{"formula": "Y2Pt3In5", "sg": "Cmc21", "xc": "r2SCAN meta-GGA", "unit cell volume (40 atoms) [Å³]": 861.2}